Computed values

DFT (PBE) gives B2 PdBe a conventional cell volume of 22.64 Å³ and a number of atoms in the cell of 2.
HSEsol gives LiAlSiS$_4$ (I$\bar{4}$) a conventional cell volume of 290.5 Å³, a number of atoms in the cell of 14 and a volume per atom of 20.75 Å³.